With r2SCAN meta-GGA, we obtain for V$_{2}$MnSi$_{6}$ in C222, orthorhombic a G-modulus of 161 GPa and an E of 373 GPa.

With r2SCAN meta-GGA, we obtain for ScAu$_{6}$In in C2/m, monoclinic a G-modulus of 27.1 GPa, an E of 76.1 GPa, a Poisson's ratio of 0.40, a crystal density of 15.3 g/cm³, a bulk modulus under hydrostatic loading of 128 GPa and a Ranganathan–Ostoja-Starzewski anisotropy index of 0.89.

Calculations on FeCoB$_{2}$ in P2$_{1}$/m, monoclinic with r2SCAN meta-GGA yield a G-modulus of 158 GPa, an E of 396 GPa, a Poisson's ratio of 0.26, a crystal density of 7.24 g/cm³, a bulk modulus under hydrostatic loading of 270 GPa and a Ranganathan–Ostoja-Starzewski anisotropy index of 0.24.

Calculations on NaGa(NH$_{2}$)$_{4}$ (sodium tetraamidogallate) in P2$_{1}$/c, monoclinic with r²SCAN+rVV10 yield a G-modulus of 5.4 GPa, an E of 14.3 GPa, a Poisson's ratio of 0.31, a crystal density of 1.95 g/cm³, a bulk modulus under hydrostatic loading of 11.9 GPa and a Ranganathan–Ostoja-Starzewski anisotropy index of 2.7.

Calculations on Ru$_{3}$B in Cmcm, orthorhombic with r2SCAN meta-GGA yield a G-modulus of 92.3 GPa, an E of 253 GPa, a Poisson's ratio of 0.37, a crystal density of 11.2 g/cm³, a bulk modulus under hydrostatic loading of 324 GPa and a Ranganathan–Ostoja-Starzewski anisotropy index of 9.3.

With r2SCAN meta-GGA, we obtain for BiSc2Te2 in R-3m a G-modulus of 11 GPa and an E of 27 GPa.

With r2SCAN meta-GGA, we obtain for YMg$_{3}$Zn in P2$_{1}$/m, monoclinic a G-modulus of 25.2 GPa, an E of 64.3 GPa, a Poisson's ratio of 0.28, a crystal density of 3.28 g/cm³, a bulk modulus under hydrostatic loading of 47.9 GPa and a Ranganathan–Ostoja-Starzewski anisotropy index of 5.4.

Calculations on Mn$_{2}$Pt$_{4}$Cu$_{3}$ in C2/m, monoclinic with r2SCAN meta-GGA yield a G-modulus of 71.0 GPa, an E of 189 GPa, a Poisson's ratio of 0.33, a crystal density of 14.4 g/cm³, a bulk modulus under hydrostatic loading of 189 GPa and a Ranganathan–Ostoja-Starzewski anisotropy index of 0.82.